{"compound": "tetragonal CoHfN", "space_group": "P4/nmm", "method": "r2SCAN", "magnetic moment [μB/formula unit]": 1.7}
{"compound": "orthorhombic Ba2FeO3", "space_group": "Immm", "method": "LDA", "remark": "other calculations of this phase find no net moment", "magnetic moment [μB/formula unit]": 2.62}
{"compound": "hexagonal Hf3Zr3BeGe2", "space_group": "P-62m", "method": "r2SCAN", "magnetic moment [μB/formula unit]": 0.00}
{"compound": "rhombohedral KPtF6", "space_group": "R-3", "method": "r2SCAN", "magnetic moment [μB/formula unit]": 1.00}
{"compound": "orthorhombic TaNbB4", "space_group": "Immm", "method": "r2SCAN", "magnetic moment [μB/formula unit]": 0.00}
{"compound": "Ba4Mn3NbO12", "space_group": "R-3m", "method": "r2SCAN", "magnetic moment [μB/formula unit]": 0.00}
{"compound": "trigonal FeCoPd", "space_group": "P3m1", "method": "r2SCAN", "remark": "another spin order may be lower", "magnetic moment [μB/formula unit]": 5.09}
{"compound": "alpha-Ta2C", "method": "rev-vdW-DF2", "magnetic moment [μB/formula unit]": 0.00}
{"compound": "Ba2YCu4O8 (Y124)", "method": "LDA", "magnetic moment [μB/formula unit]": 0.00}
{"compound": "hexagonal CeSH", "space_group": "P63/mmc", "method": "LDA+U+SOC", "magnetic moment [μB/formula unit]": 0.85}
{"compound": "orthorhombic Hf2ZrN4", "space_group": "Cmcm", "method": "r2SCANh", "magnetic moment [μB/formula unit]": 0.00}
{"compound": "LaLuIr4P4", "space_group": "P4mm", "method": "r2SCAN", "magnetic moment [μB/formula unit]": 0.00}
{"compound": "tetragonal MgCdSe2", "space_group": "P-4m2", "method": "r2SCAN", "magnetic moment [μB/formula unit]": 0.00}
{"compound": "monoclinic GeTeSe", "space_group": "P2/m", "method": "r2SCAN+rVV10", "magnetic moment [μB/formula unit]": 0.00}
{"compound": "CsVS2", "space_group": "C2/c", "method": "r2SCAN", "magnetic moment [μB/formula unit]": 0.00}
{"compound": "monoclinic HgZn2O3", "space_group": "Pc", "method": "r2SCAN+rVV10", "magnetic moment [μB/formula unit]": 0.00}
{"compound": "monoclinic Pt2Sc2O7", "space_group": "C2/c", "method": "r2SCAN", "magnetic moment [μB/formula unit]": 0.00}
{"compound": "orthorhombic Ca4Mn2O7", "space_group": "Cmce", "method": "r2SCAN", "magnetic moment [μB/formula unit]": 0.00}
{"compound": "orthorhombic Y3AuC", "space_group": "Pnma", "method": "r2SCAN", "magnetic moment [μB/formula unit]": 0.92}
{"compound": "monoclinic Li5SiN3", "space_group": "C2/m", "method": "r2SCAN", "magnetic moment [μB/formula unit]": 0.00}
{"compound": "tetragonal ZrMnP2S", "space_group": "I4/mmm", "method": "r2SCAN+rVV10", "magnetic moment [μB/formula unit]": 0.00}
{"compound": "cubic perovskite TlNiF3", "method": "LDA", "magnetic moment [μB/formula unit]": 0.00}
{"compound": "Rh3SnB", "space_group": "Pm-3m", "method": "r2SCAN", "magnetic moment [μB/formula unit]": 0.00}
{"compound": "orthorhombic CdTa2O6", "space_group": "Cmc21", "method": "r2SCAN", "magnetic moment [μB/formula unit]": 0.00}
{"compound": "cubic Ba2FeH6", "space_group": "Fm-3m", "method": "PBE", "magnetic moment [μB/formula unit]": 0.00}
{"compound": "triclinic Ba2N3", "space_group": "P-1", "method": "r2SCAN+rVV10", "magnetic moment [μB/formula unit]": 0.16}
{"compound": "tetragonal MnPd5Si", "space_group": "P4/mmm", "method": "MS1", "remark": "other calculations of this phase find no net moment", "magnetic moment [μB/formula unit]": 4.12}
{"compound": "monoclinic Ca4LuO(BO3)3", "space_group": "Cm", "method": "r2SCAN", "magnetic moment [μB/formula unit]": 0.00}
{"compound": "tetragonal RbSr2Br5", "space_group": "I4/mcm", "method": "r2SCAN+rVV10", "magnetic moment [μB/formula unit]": 0.00}
{"compound": "Heusler TiCo2Sn", "method": "r2SCAN", "magnetic moment [μB/formula unit]": 2.0}
{"compound": "cubic Th3SnN", "space_group": "Pm-3m", "method": "r2SCAN", "magnetic moment [μB/formula unit]": 0.00}
{"compound": "NaAuSb2I8", "space_group": "C2/m", "method": "r2SCAN", "magnetic moment [μB/formula unit]": 0.00}